crystal & symmetry & functional & volume of the unit cell (Z = 4) [Å³] \\
\hline
tetragonal AsV & I41md & r2SCAN & 121.7 \\